With DFT-LDA, we obtain for N substituting for O (site 6 of 6) in TaNbO5 in P2/m (10% N) an average distance from the impurity site to the 2 nearest atoms of 1.908 angstrom and a relative change in volume per atom of 19.41 %.